Simulation summary

At the r2SCAN level, Co$_{13}$Ni$_{10}$B$_{6}$ (Fm-3m) shows a mass per unit volume of 8.44 g/cm³, a decomposition energy (negative if stable) of 57 meV atom⁻¹, a cohesive energy per atom of 5.12 eV/atom and a density of states at the Fermi level of 0.76 per eV per atom. At the r2SCAN level, PtCd (P4/nmm) shows a mass per unit volume of 14.54 g/cm³, an avg. NN distance r$_{NN}$ of 2.821 angstrom, a lattice parameter a of 2.924 angstrom, a c of 8.212 angstrom and a mean bond length between the Cd site and its 12 nearest neighbours of 2.985 angstrom. At the r2SCAN level, a-Co–Ga–P (74 at.% Co, 5 at.% Ga and 21 at.% P) (remark: a learned potential made the glass) shows a dens. of 8.03 g/cm³. According to r2SCAN, SrGe$_{2}$ (I4$_{1}$/amd) has a mass per unit volume of 5.07 g/cm³, a decomposition energy (negative if stable) of 39 meV atom⁻¹, a cohesive energy per atom of 3.72 eV/atom and a density of states at the Fermi level of 0.36 per eV per atom. According to r2SCAN+U+rVV10, HgCoF$_{2}$ (R-3m) (remark: elastically unstable) has a mass per unit volume of 7.08 g/cm³. According to r2SCAN+rVV10, LaGeI (P-3m1) has a mass per unit volume of 5.78 g/cm³, a decomposition energy (negative if stable) of 9 meV atom⁻¹, a cohesive energy per atom of 4.54 eV/atom and a density of states at the Fermi level of 0.36 per eV per atom. According to r2SCAN+rVV10, half-Heusler ScPtSb has a mass per unit volume of 9.47 g/cm³, a decomposition energy (negative if stable) of -250 meV atom⁻¹ and a cohesive energy per atom of 5.67 eV/atom. According to r2SCAN, ZnHfZrN3 (R3m) has a mass per unit volume of 8.63 g/cm³, a decomposition energy (negative if stable) of 99 meV atom⁻¹, a cohesive energy per atom of 6.02 eV/atom and a density of states at the Fermi level of 0.14 per eV per atom. At the r2SCAN level, Ce3Co11B4 (P6/mmm) shows a mass per unit volume of 8.61 g/cm³. In experiments on MoN (phase not stated), the density is 9.18 g/cm³. According to r2SCAN, MoN (R3m) has a mass per unit volume of 9.143 g/cm³, an avg. NN distance r$_{NN}$ of 2.149 angstrom, a lattice parameter a of 2.847 angstrom, a c of 17.07 angstrom and a mean bond length between the Mo site and its 6 nearest neighbours of 2.174 angstrom. In experiments on TlPrTe2 (R-3m), the density is 6.76 g/cm³ (α-NaFeO2 type, X-ray density). At the r2SCAN+rVV10 level, TlPrTe$_{2}$ (R-3m) shows a mass per unit volume of 6.82 g/cm³ and a decomposition energy (negative if stable) of -25 meV atom⁻¹. According to r2SCAN, ZrSi2-type LuGe$_{2}$ has a mass per unit volume of 8.88 g/cm³, a decomposition energy (negative if stable) of 8 meV atom⁻¹, a cohesive energy per atom of 4.62 eV/atom and a density of states at the Fermi level of 0.37 per eV per atom. At the r2SCAN level, a-Cu–Zr–Co–B (55 at.% Cu, 16 at.% Zr, 13 at.% Co and 16 at.% B) (remark: a learned potential made the glass) shows a dens. of 7.93 g/cm³. At the r2SCAN level, Sn₄Mn₄YLa₂ (Immm, orthorhombic) (remark: not the ground state) shows a mass per unit volume of 6.632 g/cm³, an avg. NN distance r$_{NN}$ of 2.907 angstrom, a lattice parameter a of 4.699 angstrom, a unit-cell parameter b of 7.375 angstrom, a c of 15.34 angstrom and a mean nearest-neighbour (NN) distance of lanthanum for a coordination number of 6 of 3.369 angstrom. At the r2SCAN+rVV10 level, amorphous Nb12Ba9Te79 oxide (remark: a learned potential made the glass) shows a mass density ρ$_{m}$ of 5.357 g/cm³, a Young's modulus of 43.505 GPa, a mean coordination of the cations of 4.622, an average bond length of 2.106 angstrom and a ΔE$_{f}$ of -1.507 eV/atom. At the r2SCAN+rVV10 level, amorphous Ti88Bi12 oxide (remark: a learned potential made the glass) shows a dens. of 4.68 g/cm³.